Simulation summary

With r²SCAN, we obtain for trigonal CuAg<sub>8</sub> (space group P-31m) an energy above hull of 46 meV/atom, a cohesive energy of 2.94 eV/atom, a states at Fermi level of 0.26 per eV per atom, an unenhanced Sommerfeld coefficient of 5.40 mJ/(mol K²) and a density of 10.25 g/cm³.
Calculations on orthorhombic IrAlSi (space group Pmn2<sub>1</sub>) with r²SCAN yield an energy above hull of 9 meV/atom, a cohesive energy of 5.86 eV/atom, a states at Fermi level of 0.29 per eV per atom, an unenhanced Sommerfeld coefficient of 2.04 mJ/(mol K²), a density of 9.55 g/cm³ and a formation energy with spin-orbit coupling of -0.716 eV/atom.
Calculations on orthorhombic LaNi<sub>4</sub>In (space group Cmmm) with r²SCAN yield an energy above hull of 25 meV/atom, a cohesive energy of 4.44 eV/atom, a states at Fermi level of 0.51 per eV per atom, an unenhanced Sommerfeld coefficient of 7.14 mJ/(mol K²) and a density of 8.54 g/cm³.
Calculations on rhombohedral HfP (space group R3m) with r²SCAN yield an energy above hull of 54 meV/atom, a cohesive energy of 6.26 eV/atom, a states at Fermi level of 0.16 per eV per atom, an unenhanced Sommerfeld coefficient of 0.76 mJ/(mol K²), a density of 9.67 g/cm³ and a formation energy with spin-orbit coupling of -1.381 eV/atom. When HfP (P63/mmc) is measured, the density is 9.78 g/cm³ (X-ray).
With r²SCAN+rVV10, we obtain for monoclinic Ce<sub>5</sub>CmP<sub>6</sub> (space group C2/m) an energy above hull of 2 meV/atom, a cohesive energy of 5.65 eV/atom, a states at Fermi level of 1.13 per eV per atom, an unenhanced Sommerfeld coefficient of 3.21 ×10⁻⁴ k_B/K per atom, a density of 6.20 g/cm³ and a net moment of 2.68 μB per formula unit.
Calculations on CaCu2 (space group C2/m) with r²SCAN yield an energy above hull of 33 meV/atom, a cohesive energy of 3.37 eV/atom, a states at Fermi level of 0.45 per eV per atom, an unenhanced Sommerfeld coefficient of 3.18 mJ/(mol K²) and a density of 4.82 g/cm³.
With r²SCAN, we obtain for monoclinic V<sub>2</sub>CrAs<sub>4</sub> (space group C2/m) an energy above hull of 121 meV/atom, a cohesive energy of 3.85 eV/atom, a states at Fermi level of 0.42 per eV per atom, an unenhanced Sommerfeld coefficient of 7.00 mJ/(mol K²) and a density of 6.19 g/cm³.
With r²SCAN, we obtain for orthorhombic Ca<sub>2</sub>MnB<sub>10</sub> (space group Pbam) an energy above hull of 58 meV/atom, a cohesive energy of 5.74 eV/atom, a states at Fermi level of 0.05 per eV per atom, an unenhanced Sommerfeld coefficient of 1.4 mJ/(mol K²) and a density of 3.01 g/cm³.